PET-OMat-S (machine-learned potential) gives TiTaC in P3m1 a lowest optical-branch frequency at the BZ center (negative for an imaginary mode) of 189.8 cm⁻¹.
DFT (LDA) predicts that a 2D form of ordered GaSe₀.₇₅S₀.₂₅ in Cm, #8 (layer count 2) has a cleaving energy of 0.15 J/m2.
PBE+D3(BJ) predicts that SrH2 in Fm-3m has a direction-averaged hole mass mh (harmonic mean) of 0.335 m_e.
DFT (LDA) predicts that ordered Mg₀.₅Zn₀.₅O in P3m1, #156 (remark: doubtful: it includes the strain energy of another functional's geometry) has a formation energy from the elements of -2.19 eV atom⁻¹.